Calculated properties

MACE-MPA-0 (machine-learned potential) predicts that Ga₃Nb₂Ti (space group Cmmm) (lattice fixed to that of TiV₂Ga₃) has a shear modulus (Hill average) of 84.91 GPa, a Young's modulus (Hill average) of 227.9 GPa, a Poisson's ratio (Hill average) of 0.342, a longitudinal speed of sound in a polycrystal of 6.496 km/s, a transverse speed of sound in a polycrystal of 3.182 km/s and an elastic Debye temperature of 435.2 K.